Calculated properties

Calculations on K₆H₄ClF (C2/m) with HSE yield a theoretical smallest direct gap of 4.723 eV.